Simulation summary

[r2SCAN meta-GGA] ZnMo2O7 in P2_1, monoclinic: splitting of the top two valence bands = 0.03 eV
[r2SCAN+U] Fe3B7O13Cl in R3c: root-mean-square displacement of Fe along one axis at 298 K = 0.077 angstrom, root-mean-square displacement of B along one axis at 298 K = 0.062 angstrom, root-mean-square displacement of O along one axis at 298 K = 0.066 angstrom, root-mean-square displacement of Cl along one axis at 298 K = 0.101 angstrom
[r2SCAN meta-GGA] ScMg4Au5 in P4/mmm, tetragonal: calculated Eg (with SOC) = 0.00 eV
[r2SCAN+rVV10] Sr3La4Te8 in C2/m: 5d orbital population per La atom (occupied states) = 2.0, 4f orbital population per La atom (occupied states) = 0.2, barycentre of the filled part of the La 4f band referenced to the Fermi energy = -2.65 eV, 5s orbital population per Te atom (occupied states) = 1.7, barycentre of the filled part of the Te 5s band referenced to the Fermi energy = -11.74 eV, 5p orbital population per Te atom (occupied states) = 4.8
[r2SCAN meta-GGA] LiMgN in F-43m, (110) surface, 8.8 Å film: surface IP = 4.15 eV
[r2SCAN+rVV10] La6PtSb2 in P-62m, hexagonal: total spin moment M_spin with spin–orbit coupling (SOC) = 0.81 μB per formula unit
[r2SCAN meta-GGA] ScZrCoRu in F-43m: free-carrier plasma frequency = 4.21 eV, Fermi velocity vF (rms) = 6.05 ×10⁵ m/s, ρ·λ = 17.1 ×10⁻¹⁶ Ω m²
[r2SCAN meta-GGA] Zr70B30 glass (remark: a learned potential made the glass; this method failed its lab check): total thermal conductivity κ_tot at 600 K = 8.67 W m⁻¹ K⁻¹
[r2SCAN+SOC] Ba3W2O9 in R-3c, rhombohedral, hole carriers (remark: The holes are so heavy that they may hop rather than move in bands, which the calculation assumes): Seebeck coefficient α for a doping density of 1e+18/cm³ at 300 K = 680 μV/K, Seebeck coefficient α for a doping density of 1e+19/cm³ at 300 K = 481 μV/K, Seebeck coefficient α for a doping density of 1e+20/cm³ at 300 K = 284 μV/K, Seebeck coefficient α for a doping density of 1e+21/cm³ at 300 K = 95 μV/K
[DFT (PBEsol)] Mg4Cd3Se5Te2 in R3m, rhombohedral: E_form = -0.80 eV/atom
[r2SCAN+rVV10] C11H11NO3S2 in P-1, triclinic: 2p orbital population per C atom (occupied states) = 2.8, C 2p-band center vs. VBM (occupied states) = -4.96 eV, 1s orbital population per H atom (occupied states) = 0.7, H 1s-band center vs. VBM (occupied states) = -5.66 eV, 2p orbital population per O atom (occupied states) = 4.4, O 2p-band center vs. VBM (occupied states) = -3.60 eV
[r2SCAN+rVV10] orthorhombic Na2PtO2(011) deposited on rhombohedral AlF3(01-12): W_sep = 0.42 J m-2, shortest interatomic distance across the interface = 2.12 angstrom, dipole-induced potential shift at the interface = -1.28 eV
[r2SCAN+SOC] C16H15CdClN2O2S in P-1, triclinic: r2SCAN+SOC band gap = 1.93 eV
[r2SCAN meta-GGA] LaBiO4 in C2/c, monoclinic, (010) surface: surface energy γ = 0.83 J m-2
[PBEsol+DMFT] MnH2 in I4/mmm, at 5 GPa (remark: not the ground state): maximum long-time d-shell magnetic moment in the paramagnetic phase = 1.668 μ_B, highest instantaneous on-site magnetic moment of the d electrons = 2.437 μ_B, QP mass enhancement = 3.701
[r2SCAN meta-GGA] AuSiP in R3m, rhombohedral: Kurtz–Perry effective second-harmonic generation coefficient dKP = 20.9 pm/V, largest second-harmonic generation d coefficient for all-parallel polarisations = 47.9 pm/V, Miller δ = 0.015 pm/V
[r2SCAN meta-GGA] LiRh(SO4)2 in C2/m, monoclinic: CBM effective mass = 1.90 m₀
[GW (G0W0@r2SCAN)] AgOF in P-1, triclinic: calculated smallest direct gap = 2.41 eV, quasiparticle renormalization factor Z at the VBM = 0.68, quasiparticle renormalization factor Z at the CBM = 0.67
[DFT (PBEsol)] Sr2ZnCd3Sn2Si2 in C2, on the lattice of Sr2ZnCd3Ge2Si2: lowest zone-center optical phonon frequency (negative if imaginary) = -63.84 cm^-1
[r2SCAN+U] La2ScVO6 in P2_1/c, monoclinic: zz component of the La electric-field-gradient tensor in its principal axis system = -12.0 ×10²¹ V/m², electric field gradient asymmetry η at the lanthanum nucleus = 0.17, La quadrupolar coupling magnitude = 59.8 MHz, highest NQR transition frequency for La = 12.8 MHz, zz component of the Sc electric-field-gradient tensor in its principal axis system = -0.73 ×10²¹ V/m², electric field gradient asymmetry η at the scandium nucleus = 0.99
[r2SCAN meta-GGA] Mg3ZnGa3 in C2/m: V/N = 18.9 A^3/atom
[PET-OMAD-S (machine-learned potential)] Ga2BP3 in I-4m2, tetragonal: lowest zone-center optical phonon frequency (negative if imaginary) = 95.48 cm^-1
[r2SCAN meta-GGA] Sc2PtAl in Pmm2, orthorhombic: optical absorption per unit volume of a small spherical particle in water between 400 and 700 nm = 17 μm²/μm³, optical absorption per unit volume of a small spherical particle in water between 700 and 1350 nm = 6.9 μm²/μm³
[r2SCAN meta-GGA] Sr2PaVS6 in P2_1/c, monoclinic: distance to the convex hull = 3 meV/atom, cohesive energy of the solid = 5.16 eV/atom, mass density = 4.56 g/cm3, ΔEf with SOC = -1.928 eV/atom